Calculated properties

We ran PET-MAD-S 1.6 (machine-learned potential) on sulvanite Cu3NbS4 (P-43m) and found that its unit-cell volume is 166.1 Å³ and its number of atoms in the cell is 8. When triclinic NH$_{4}$PBr$_{4}$ (P$\bar{1}$) is calculated with r²SCAN+D4, the unit-cell volume (20 atoms) is 451.6 Å³ and the volume per atom is 22.58 Å³. We ran r²SCAN on tetragonal SrMgAu$_{2}$Sn (I$\bar{4}$m2) and found that its unit-cell volume is 241.6 Å³ and its number of atoms in the cell is 10. When trigonal MnNbI$_{6}$ (P312) is calculated with r²SCAN+U+rVV10, the unit-cell volume (Z = 1) is 291.7 Å³ and the volume per atom is 36.46 Å³. When rhombohedral Cd$_{4}$Mg$_{3}$Se$_{2}$Te$_{5}$ (R3m) is calculated with GGA-PBEsol, the unit-cell volume (hexagonal axes) is 1338 Å³ and the number of atoms in the cell is 42. When HfZrRu2Sb2 (P-4m2) is calculated with rVV10, the unit-cell volume (6 atoms) is 130.4 Å³. We ran r²SCAN on tetragonal Ti$_{3}$Tc$_{2}$Ag (P4/mmm) and found that its unit-cell volume (Z = 1) is 93.84 Å³ and its volume per atom is 15.64 Å³. We ran r²SCAN on trigonal Nb$_{3}$W$_{2}$Mo$_{4}$ (P$\bar{3}$m1) and found that its unit-cell volume (Z = 1) is 147.1 Å³ and its volume per atom is 16.34 Å³. When hexagonal caesium magnesium bromide (P6$_{3}$/mmc) is calculated with GGA-PBEsol, the unit-cell volume (Z = 2) is 319.3 Å³ and the volume per atom is 31.93 Å³. We ran r²SCAN on monoclinic LaPtGe$_{3}$ (P2/m) and found that its unit-cell volume is 210.4 Å³ and its number of atoms in the cell is 10. When SnGe (F-43m) is calculated with DFT-LDA, the unit-cell volume is 218.0 Å³ and the number of formula units Z is 4. When rhombohedral Zn$_{5}$S$_{4}$Se (R3m) is calculated with Stillinger-Weber (force field), the unit-cell volume (hexagonal axes) is 613.0 Å³, the number of formula units Z is 3 and the volume per atom is 20.43 Å³. We ran PET-OMat-S+D3(BJ) (machine-learned potential) on rhombohedral potassium azide (R$\bar{3}$m) and found that its unit-cell volume (hexagonal axes, Z = 3) is 243.8 Å³. When tetragonal selenious anhydride (P4$_{1}$2$_{1}$2) is calculated with GGA-PBEsol, the unit-cell volume (12 atoms) is 168.1 Å³. We ran GGA-PBEsol on orthorhombic Ca$_{2}$NiPtIn$_{4}$ (Amm2) and found that its unit-cell volume is 343.5 Å³ and its number of atoms in the cell is 16. We ran GGA-PBE on rock-salt CaTe (Fm-3m) and found that its unit-cell volume (8 atoms) is 262.0 Å³ and its volume per atom is 32.75 Å³. When cubic dimagnesium iron hexahydride (Fm$\bar{3}$m) is calculated with DFT-LDA, the unit-cell volume is 246.5 Å³ and the number of formula units Z is 4. When Mg2Cu3In3 (P63/mcm) is calculated with r²SCAN, the unit-cell volume (16 atoms) is 296.0 Å³. We ran GGA-PBE on Lu2ScAlO6 (P4/mmm) and found that its unit-cell volume (Z = 1) is 115.0 Å³. We ran r²SCAN+rVV10 on monoclinic CsSeO$_{2}$F (P2$_{1}$/m) and found that its unit-cell volume is 218.3 Å³ and its number of atoms in the cell is 10. When ScCo2Pb (Fm-3m) is calculated with r²SCAN, the unit-cell volume (Z = 4) is 250.4 Å³. We ran TPSS on GaAl2BAs4 (P3m1) and found that its unit-cell volume (Z = 1) is 167.7 Å³. When rhombohedral CdPbS$_{2}$ (R3m) is calculated with AM05+U, the unit-cell volume (hexagonal axes) is 706.5 Å³ and the number of formula units Z is 6. When CsCuMnF6 (C2/c) is calculated with PBE+U, the unit-cell volume is 595.1 Å³ and the number of atoms in the cell is 36. When monoclinic ordered InP$_{0.25}$As$_{0.75}$ (Pc) is calculated with GGA-PBEsol, the unit-cell volume (16 atoms) is 440.3 Å³. We ran r²SCAN on tetragonal CsSn$_{4}$O$_{8}$ (I4/m) and found that its unit-cell volume is 382.5 Å³ and its number of formula units Z is 2. We ran DFT-LDA on cubic HfPdNiGa (F$\bar{4}$3m) and found that its unit-cell volume is 229.7 Å³, its number of atoms in the cell is 16 and its volume per atom is 14.36 Å³. We ran r²SCAN on UPd2Al3 (P6/mmm) (remark: not the ground state) and found that its unit-cell volume (Z = 1) is 106.2 Å³. We ran rev-vdW-DF2 on ordered Hf$_{0.5}$Zr$_{0.5}$O$_{2}$ (Pmmn) and found that its unit-cell volume is 133.3 Å³, its number of atoms in the cell is 12 and its volume per atom is 11.11 Å³. When cubic bismuth iron oxide (Pm$\bar{3}$m) is calculated with MACE-MPA-0 (machine-learned potential), the unit-cell volume (5 atoms) is 61.34 Å³. We ran GGA-PBE on K4BaAs2 (P-4m2) and found that its unit-cell volume (Z = 1) is 251.2 Å³. We ran r²SCAN+rVV10 on orthorhombic RaAuAs (Cmcm) and found that its unit-cell volume is 369.8 Å³, its number of formula units Z is 4 and its volume per atom is 30.82 Å³.